formula, space group, case, functional, phonon frequency at 50% of cumulative κ_lat (grain size 100 nm) [cm^-1], phonon frequency at 90% of cumulative κ_lat (grain size 100 nm) [cm^-1]
CaGa2P2, P63/mmc, at 300 K, r2SCAN, 96, 192
CeOs₄B₄, "P4₂/n, tetragonal", at 300 K, r2SCAN, 89, 175
BaMn₃(P₂O₇)₂, "P2₁/c, monoclinic", at 600 K, r2SCAN+U, 53, 226
Zr2Ni2AlSb, I-42d, at 600 K, r2SCAN, 88, 168
YInBr₆, "C2, monoclinic", at 300 K, r2SCAN+rVV10, 27, 74
SrAu₂Se₂, "I4₁/amd, tetragonal", at 300 K, r2SCAN+rVV10, 64, 129
Ho₂Te₄O₁₁, "C2/c, monoclinic", at 600 K, r2SCAN, 47, 223
TlTmTe₂, "R3̄m, rhombohedral", at 300 K, r2SCAN+rVV10, 33, 115
BaHf(PO₄)₂, "P3̄, trigonal", at 300 K, r2SCAN, 72, 320
YCuF₆, "R3̄, rhombohedral", at 300 K, r2SCAN, 48, 245
Sr₄BiAsO, "I4mm, tetragonal", at 300 K, r2SCAN+rVV10, 55, 295
SrSnS₃, "Cmcm, orthorhombic", at 600 K, r2SCAN, 63, 159